Computed values

crystal & space group & method & result \\
\hline
LiVF5 & C2/c & r²SCAN & cell volume 342.4 Å³; number of atoms in the cell 28; volume per atom 12.23 Å³ \\
YRuCoB2 & I-4m2 & r²SCAN & conventional cell volume (10 atoms) 131.5 Å³ \\
Ni2SiO4 & Fd-3m & rigid-ion Morse (force field) & volume of the unit cell (Z = 8) 530.1 Å³ \\
In4GaP3As2 & Cm & MACE-MPA-0 (machine-learned potential) & unit cell volume 535.6 Å³; number of formula units Z 2 \\